DFT results

Ge₄SSeTe₂ in Pmm2, no. 25 by PET-OMat-S (machine-learned potential) => conventional cell volume 203.2 Å³, number of formula units Z 1, volume per atom 25.41 Å³
CdZnTe2 in R3m by bond-order (force field) => unit-cell volume (hexagonal axes) 368.1 Å³, number of formula units Z 3
potassium cerium sulfide (K₂Ce₂S₅) in Cmce, no. 64 by r2SCAN+rVV10 => unit-cell volume 898.9 Å³, number of atoms in the cell 36
indium aluminum nitride (In₂AlN₃) in I4/mmm, no. 139 by LDA => unit-cell volume 134.2 Å³, number of formula units Z 2
silver yttrium gallium selenide (Ag₂YGaSe₄) in I4̄, no. 82 by r²SCAN => unit cell volume (16 atoms) 441.5 Å³
kumtyubeite (Ca₅Si₂O₈F₂) by r²SCAN => volume of the conventional unit cell (34 atoms) 479.7 Å³, volume per atom 14.11 Å³
ZnInPS in R3m, no. 160 by CAM-B3LYP => volume of the unit cell (hexagonal axes) 275.7 Å³, number of formula units Z 3
fergusonite SmNbO₄ by r2SCAN+D4 => unit cell volume 308.4 Å³, number of atoms in the cell 24, volume per atom 12.85 Å³
alpha-MnSO₄ by vdW-DF3-opt2 => cell volume V 287.3 Å³, number of formula units Z 4
magnesium niobium oxide (Mg₃Nb₂O₈) in C2/m, no. 12 by r²SCAN => unit cell volume (26 atoms) 304.7 Å³, volume per atom 11.72 Å³
nickel mercury gallium carbide (Ni₅Hg₂GaC₂) in P4/mbm, no. 127 by PBE => volume of the conventional unit cell 245.2 Å³, number of formula units Z 2
barium indium gallium oxide (Ba₂In₃GaO₈) in R3̄m, no. 166 by MACE-MPA-0 (machine-learned potential) => unit cell volume (hexagonal axes) 679.2 Å³, number of formula units Z 3, volume per atom 16.17 Å³
trigonal Se by PBE+D3(BJ) (remark: doubtful: it relaxed to a cell whose proportions differ from the given one's by over 8%) => unit cell volume 73.29 Å³, number of atoms in the cell 3
TiAlGa2O6 in R3 by PBEsol => cell volume (hexagonal axes, Z = 3) 290.2 Å³
InBAs2 in R3m by PBE => conventional cell volume (hexagonal axes) 255.7 Å³, number of atoms in the cell 12
Cd₈S₂Te₃Se₃ in P1, no. 1 by r²SCAN => unit cell volume (16 atoms) 482.6 Å³
BaSr₂Be₂O₃TeSe in R3, no. 146 by HSE06 => unit cell volume (hexagonal axes) 675.3 Å³, number of atoms in the cell 30, volume per atom 22.51 Å³
orthorhombic PdSi by r²SCAN => unit cell volume 118.1 Å³, number of atoms in the cell 8
GeSc₂Te₄ in Cmme, no. 67 by PBE => conventional cell volume 818.2 Å³, number of atoms in the cell 28
Al₂SiO₄F₂ in Pnma, no. 62 by HSE06 => volume of the conventional unit cell 344.5 Å³, number of atoms in the cell 36
Cs₃Co(NO₂)₆ in Fm3̄, no. 202 by r2SCAN+U => unit cell volume 1413 Å³, number of atoms in the cell 88
AgPb4Te4I in I4/m by r2SCAN+rVV10 => cell volume V 661.8 Å³, number of formula units Z 2
W₂Ru₇Co intermetallic in P3m1, no. 156 by HSE06 (remark: doubtful) => volume of the unit cell 137.1 Å³, number of atoms in the cell 10
magnesium cobalt carbide (Mg₂Co₆C) in Fm3̄m, no. 225 by r²SCAN => volume of the conventional unit cell 405.4 Å³, number of formula units Z 4
Sc₂BiO₄Br in P4/mmm, no. 123 by PBEsol => volume of the unit cell (8 atoms) 143.8 Å³
VO2(OH) in Cc by r²SCAN => unit cell volume 185.6 Å³, number of atoms in the cell 20
RuOI₂ in Immm, no. 71 by r2SCAN+rVV10 => unit cell volume 195.5 Å³, number of atoms in the cell 8, volume per atom 24.44 Å³
Be₂Cd₃SSe₄ in Imm2, no. 44 by vdW-DF2 => cell volume 502.8 Å³, number of formula units Z 2, volume per atom 25.14 Å³
Mn₃Pd₅CuPb intermetallic in C2/m, no. 12 by r²SCAN => unit-cell volume 616.4 Å³, number of atoms in the cell 40
Sr₂Cu₂ZnO₂S₂ in I4/mmm, no. 139 by r²SCAN => cell volume V 283.0 Å³, number of formula units Z 2
SrCaCuGa intermetallic in R3m, no. 160 by SevenNet-l3i5 (machine-learned potential) => unit cell volume (hexagonal axes) 387.0 Å³, number of atoms in the cell 12, volume per atom 32.25 Å³
titanium cobalt palladium silicide (Ti₃Co₂PdSi₃) in Amm2, no. 38 by MACE-MPA-0 (machine-learned potential) => volume of the unit cell 245.0 Å³, number of formula units Z 2